Computed values

Compound  Symmetry  Functional  Remark  Result  expt.
AsMnO$_{6}$Sr$_{2}$  I4/m, No. 87  r²SCAN+U  -  hole mass (in the ab plane) 1.6 m_e; hole mass (along c) 0.51 m_e  -
Cu$_{3}$Au(111)/monolayer phosphorene junction  -  r²SCAN+rVV10 with HSE06 band edges  this method failed a lab check: a barrier's change between two contacts, against spectra  electron barrier 0.435 eV; hole barrier 1.08 eV  -
Mg$_{7}$Zr  P-6m2, No. 187  DFT-r2SCAN  -  site moments (Zr) 0.54 μB  -
α-GeS  -  the RPA on formation and cohesion (on r²SCAN's orbitals)  -  cohesive energy by the RPA 3.55 eV per atom  cohesive energy = 3.71 eV per atom (heats of formation)